PBEsol+DMFT at 600 K with a fixed double counting gives the Fe-Co-Al compound Fe2Co2Al7 [R-3m] (double counting: fixed, bands: pbesol, kelvin: 600) a magnetic-ion character at the poorer band edge in DMFT, set to 0 if gapless or if a wide band determines the gap of 0.00 % and an electronic heat capacity coefficient by DMFT of 45.8 mJ/(mol K²).
PBEsol+DMFT at 600 K with a fixed double counting predicts that Fe5B3 (iron boride) [I4/mcm] has a magnetic-ion character at the poorer band edge in DMFT, set to 0 if gapless or if a wide band determines the gap of 0.00 % and an electronic heat capacity coefficient by DMFT of 104.8 mJ/(mol K²).
r2SCAN+DMFT at 600 K with a fixed double counting predicts that ZrRhGa5 [P4/mmm] has a magnetic-ion character at the poorer band edge in DMFT, set to 0 if gapless or if a wide band determines the gap of 0.00 % and an electronic heat capacity coefficient by DMFT of 5.551 mJ/(mol K²).
PBEsol+DMFT at 600 K with a fixed double counting gives the Ti-Nb-Tl compound Ti2NbTl [Cmcm] (double counting: fixed, bands: pbesol, kelvin: 600) a magnetic-ion character at the poorer band edge in DMFT, set to 0 if gapless or if a wide band determines the gap of 0.00 % and an electronic heat capacity coefficient by DMFT of 11.96 mJ/(mol K²).